DFT results

We ran r2SCAN meta-GGA on YGa3 in Pm-3m and found that its unit-cell volume is 76.64 Å³, its number of atoms in the cell is 4 and its volume per atom is 19.16 Å³.
When CaAcSi in P63/mmc is calculated with r2SCAN meta-GGA, the unit-cell volume is 177.6 Å³ and the number of formula units Z is 2.
We ran PBE+D3(BJ) on CuHP2O6 in R32 and found that its cell volume (hexagonal axes) is 222.9 Å³ and its number of atoms in the cell is 30.
When La2MoWN6 in Pm is calculated with r2SCAN meta-GGA, the cell volume is 131.7 Å³ and the number of atoms in the cell is 10.
We ran LAK on Hf2FeIr in Fm-3m and found that its conventional cell volume is 275.9 Å³, its number of formula units Z is 4 and its volume per atom is 17.24 Å³.
We ran HSE06 hybrid DFT on CdZn4O5 in I-4m2 and found that its volume of the conventional unit cell is 254.2 Å³ and its number of formula units Z is 2.
We ran r2SCAN+D3(BJ) on CsMg4PAs2 in P4/mmm and found that its volume of the unit cell (8 atoms) is 205.3 Å³.
We ran DFT-LDA on bismuth tellurobromide in P21/m and found that its unit cell volume is 204.2 Å³ and its number of atoms in the cell is 6.
We ran r2SCAN meta-GGA on barium squarate in I4/mcm and found that its volume of the conventional unit cell is 504.0 Å³ and its number of atoms in the cell is 36.
We ran GFN1-xTB (tight binding) on TiMo3S4Se4 in Pm (remark: doubtful: it relaxed to a cell whose proportions differ from the given one's by over 8%) and found that its cell volume is 226.3 Å³ and its number of formula units Z is 1.
When BiNiSe in P213 is calculated with r2SCAN+rVV10, the unit cell volume (12 atoms) is 236.9 Å³ and the volume per atom is 19.74 Å³.
We ran r2SCAN meta-GGA on Ag3(AsF6)Br2 in C2/m and found that its unit cell volume is 434.2 Å³, its number of formula units Z is 2 and its volume per atom is 18.09 Å³.
We ran HSE06 hybrid DFT on Cu2InGaTe4 in I-42m and found that its cell volume V is 464.9 Å³, its number of formula units Z is 2 and its volume per atom is 29.06 Å³.
When CsBeNiF6 in Imma is calculated with PBE+U, the unit cell volume is 477.4 Å³, the number of atoms in the cell is 36 and the volume per atom is 13.26 Å³.
We ran r2SCAN+rVV10 on ScPtGe2As5 in P3m1 and found that its unit cell volume (9 atoms) is 200.2 Å³.
When Ag2CdBr2I2 in P1 is calculated with DFT-LDA, the cell volume V is 217.2 Å³, the number of formula units Z is 1 and the volume per atom is 31.03 Å³.
We ran N12 on ZrAu in P4/mmm and found that its unit-cell volume is 38.48 Å³ and its number of atoms in the cell is 2.
We ran r2SCAN meta-GGA on Rb2AgScCl6 in Fm-3m and found that its volume of the unit cell is 1112 Å³ and its number of formula units Z is 4.
We ran DFT-LDA on AgCuHgGeTe4 in I-4 and found that its volume of the conventional unit cell (16 atoms) is 466.6 Å³.
We ran DFT-LDA on Al2SbBi in P-4m2 and found that its unit cell volume (4 atoms) is 118.6 Å³.
We ran rigid-ion Morse (force field) on TiSiO4 in P-421m and found that its unit cell volume (Z = 2) is 112.6 Å³.
When MgBeS2 in P3m1 is calculated with r2SCAN+rVV10, the cell volume is 66.64 Å³ and the number of atoms in the cell is 4.
We ran r2SCAN meta-GGA on Cu2SCl in I-42d and found that its cell volume V (Z = 4) is 297.8 Å³ and its volume per atom is 18.61 Å³.
We ran GGA-PBEsol on B2AsN in Cm and found that its conventional cell volume is 223.2 Å³ and its number of formula units Z is 6.
We ran GGA-PBEsol on PrB6 in Pm-3m and found that its cell volume V is 68.97 Å³ and its number of formula units Z is 1.
We ran r2SCAN meta-GGA on NdYbS3 in Cmcm and found that its unit-cell volume is 466.4 Å³ and its number of atoms in the cell is 20.
We ran r2SCAN+U on NiPt3O6 in Pbam and found that its unit cell volume is 222.8 Å³ and its number of formula units Z is 2.
We ran GGA-PBE on MnIn3As4 in P-43m and found that its volume of the conventional unit cell (8 atoms) is 222.2 Å³ and its volume per atom is 27.78 Å³.
When Co3Ga2 in P4/mmm is calculated with optPBE-vdW, the cell volume is 118.6 Å³ and the number of formula units Z is 2.
We ran PET-OMat-S (machine-learned potential) on YNi5Al2 in I4/mmm and found that its volume of the unit cell (16 atoms) is 211.0 Å³.
When Ta2Be3Zn in P63/mmc is calculated with r2SCAN+rVV10, the unit cell volume is 145.4 Å³, the number of atoms in the cell is 12 and the volume per atom is 12.12 Å³.
When NiCu3Ga2 in P-3m1 is calculated with GGA-PBEsol, the unit cell volume is 74.66 Å³ and the number of formula units Z is 1.